Zr6MoAg [C2/m, No. 12] | GGA-PBEsol (remark: doubtful: it relaxed to a cell whose proportions differ from the given one's by over 8%) | volume of the unit cell: 325.6 Å³ | number of formula units Z: 2
Ag$_2$GeS$_3$ [#36] | GGA-PBE | cell volume V (Z = 4): 553.0 Å³
Ni$_2$CuY$_3$ [#123] | GGA-PBEsol | cell volume V (Z = 1): 114.2 Å³
WVBa$_2$O$_6$ [#225] | r2SCAN+U | cell volume V (40 atoms): 534.0 Å³
AuHf [#129] | MS2 | cell volume V: 74.78 Å³ | number of atoms in the cell: 4
SrAlSi5O2N7 [P1] | r2SCAN+rVV10 | cell volume V: 193.9 Å³ | number of atoms in the cell: 16
RuFeSr$_2$O$_6$ [#139] | r²SCAN | conventional cell volume (40 atoms): 483.6 Å³
CsRb5Au2Ge8 [Pmm2] | MACE-MPA-0 (machine-learned potential) | unit cell volume: 553.1 Å³ | number of atoms in the cell: 16